Simulation summary

Y3C5 (yttrium carbide) (P4/mmm, No. 123); DFT-r2SCAN; electronic DOS at the Fermi energy: 0.19 per eV per atom
InAl3PAs3 (Pmm2, No. 25); DFT-PBEsol; minimum optical phonon frequency ω_min at the Γ point (imaginary modes negative): 56.17 cm^-1
diamond cubic silicon (Fd-3m, No. 227), Bi at a substitutional site adjacent to Te at a substitutional site (Bi_Si–Te_Si); DFT-HSE06; ε(+/3+) − Ev: 0.11 eV; Ec − ε(+/3+): 1.04 eV; ε(0/+) − Ev: 1.06 eV; Ec − ε(0/+): 0.09 eV
M'-type thulium tantalate; r²SCAN shifted to the HSE06 gap (remark: 4f levels left out); photon energy hν at the 1 per micron onset of direct absorption: 6.13 eV; calculated optical absorption onset relative to Eg: 0.41 eV; photon energy hν at the 10 per micron onset of direct absorption: 6.35 eV; α_direct at λ = 589 nm: 0.00 per μm; limiting efficiency of a 0.5-micrometre-thick solar cell based on the direct absorption spectrum: 0.0 %
MgBeSn2P4 (magnesium beryllium tin phosphide) (I-4, No. 82), Be vacancy (V_Be), growth conditions most conducive to defect formation; r²SCAN with HSE06 band edges; defect formation energy of the +4 charge state for EF at the valence band edge: 1.75 eV; defect formation energy of the +3 charge state for EF at the valence band edge: 1.42 eV; defect formation energy of the +2 charge state for EF at the valence band edge: 0.96 eV; defect formation energy of the +1 charge state for EF at the valence band edge: 1.34 eV; defect formation energy of the 0 charge state for EF at the valence band edge: 2.01 eV; defect formation energy of the -1 charge state for EF at the valence band edge: 3.34 eV
Ba-Mg-Al compound BaMgAl (I4/mmm, No. 139); PET-OMAD-S (machine-learned potential); minimum optical phonon frequency ω_min at the Γ point (imaginary modes negative): 64.27 cm^-1
BiAs2S4 (P1, No. 1); r²SCAN+rVV10 and r²SCAN (remark: signs depend on the cell's orientation); d31 coefficient: 19.4 pC/N; d32 coefficient: 1.1 pC/N; d33 coefficient: -45.5 pC/N; d34 coefficient: -30.0 pC/N; d35 coefficient: 24.5 pC/N; d36 coefficient: 45.0 pC/N
K2BaBiH (potassium barium bismuth hydride) (P4/mmm, No. 123); r²SCAN+rVV10; ΔE_hull: 4 meV/atom; crystal binding energy relative to isolated atoms: 2.48 eV/atom; crystal density: 4.46 g/cm³; DFT+SOC formation energy: -0.672 eV/atom
Sr-Ag-In compound SrAgIn3 (Cmcm, No. 63); DFT-r2SCAN; position of the reflectivity dip: 530 nm; reflectance R(λ_dip): 55 %
LiAgAlInS4 (I-4, No. 82), strained +0.75% in shear between [001] and [100]; GW (G0W0 from HSE06); calculated min. direct gap: 3.646 eV
Ti4GeC2Sb (P-6m2); DFT-r2SCAN; atomic volume: 14.1 A^3/atom
SrCuMnTe3 (strontium copper manganese telluride) (P21/m, No. 11); r²SCAN+rVV10; avg. Bader vol. (Sr): 20.0 Å³; avg. Bader vol. (Cu): 14.7 Å³; avg. Bader vol. (Mn): 13.2 Å³; avg. Bader vol. (Te): 38.8 Å³
GdBi18Sb5Se36 (Pm, No. 6); r²SCAN+rVV10; atomic volume: 29.2 A^3/atom
Ti-Nb-Sn compound TiNb2Sn (Ama2, No. 40); DFT-r2SCAN; calculated VBM–CBM gap: 0.00 eV
C6H12Cl2MnN4O2 (P21/c, No. 14); r²SCAN+rVV10; 44 component of the elastic stiffness tensor in Voigt notation: 3.0 GPa; 55 component of the elastic stiffness tensor in Voigt notation: 6.3 GPa; 66 component of the elastic stiffness tensor in Voigt notation: 8.0 GPa; 15 component of the elastic stiffness tensor in Voigt notation: 3.2 GPa; 25 component of the elastic stiffness tensor in Voigt notation: -0.5 GPa; 35 component of the elastic stiffness tensor in Voigt notation: 0.4 GPa
Pd-Cu-Zn compound PdCu4Zn5 (P4/mmm, No. 123); MACE-MPA-0 (machine-learned potential) (remark: without LO-TO splitting); ω_max(Γ): 185 cm^-1
Sr-Pt-Sn compound Sr2Pt3Sn (R-3m, No. 166); DFT-r2SCAN; atomic volume: 21.4 A^3/atom
NaFeAlH6 (sodium iron aluminum hydride) (P312, No. 149), -1.5% (0001) biaxial strain; WC; effective mass of electrons: 1.10 mₑ
amorphous aluminum titanium lanthanum oxide (Ti/(Al+Ti+La) = 0.29, La/(Al+Ti+La) = 0.1); r²SCAN+rVV10 (remark: a learned potential made the glass); mean Born effective charge of aluminum: 2.98 e; mean Born effective charge of lanthanum: 4.20 e; mean Born effective charge of oxygen: -2.14 e; mean Born effective charge of titanium: 4.41 e
Sr2SmCu2NbO8 (I4/mcm, No. 140); DFT-r2SCAN (remark: 4f levels left out); ΔE_hull: 0.0 meV/atom; crystal density: 6.42 g/cm³; total magnetization excluding 4f moments: 0.00 μB per formula unit
Cu6Fe2SnS8 (copper iron tin sulfide) (P-4m2, No. 115); DFT-r2SCAN; 11 component of the elastic stiffness tensor in Voigt notation: 129 GPa; 12 component of the elastic stiffness tensor in Voigt notation: 41.2 GPa; 13 component of the elastic stiffness tensor in Voigt notation: 59.8 GPa; 33 component of the elastic stiffness tensor in Voigt notation: 110 GPa; 44 component of the elastic stiffness tensor in Voigt notation: 39.7 GPa; 66 component of the elastic stiffness tensor in Voigt notation: 20.8 GPa
lithium monosilicide (I41/a, No. 88), holes; HSE06 + SOC; peak thermoelectric power factor per relaxation time at room temperature for a thermopower magnitude of 100 μV/K or more: 10 ×10¹⁰ W/(m K² s)
C26H24N2NiO2S4 (P-1, No. 2); r²SCAN+rVV10; ΔE_hull: 216 meV/atom; crystal binding energy relative to isolated atoms: 4.95 eV/atom; crystal density: 1.62 g/cm³
ScCr4C4 (scandium chromium carbide) (I4/m, No. 87), external pressure of 6 GPa; DFT-r2SCAN; mean density of states in a window of roughly ±0.2 eV centred on EF: 0.733 states/eV per atom